DFT results

With r2SCAN's bands with HSE06's correction to the gap (with spin-orbit coupling), we obtain for stannite-type CdCu2SiTe4 (temperature: 600, carriers: electrons, doping: 19) a calculated band gap with spin-orbit coupling of 1.17 eV.
With r2SCAN+U and HSE06, we obtain for nickel chromate (Cmcm) a strongest infrared line of 799 cm-1, a strongest infrared line's intensity of 1538 km/mol, a total infrared intensity of 3892 km/mol and a highest polar longitudinal frequency of 1024 cm-1.